Within r2SCAN, Ni₃Cu [I4/mmm, tetragonal] is found to have a total magnetic moment of 1.91 μB per formula unit.
Within r2SCAN+rVV10, beta-CuI [P6₃mc, hexagonal] is found to have a total magnetic moment of 0.00 μB per formula unit.
Within r2SCAN, ZrCuH [P4/nmm, tetragonal] is found to have a total magnetic moment of 0.00 μB per formula unit.
Lu4HfGe2O12 [Cm] was studied in HSE06, where its total magnetic moment equals 0.00 μB per formula unit.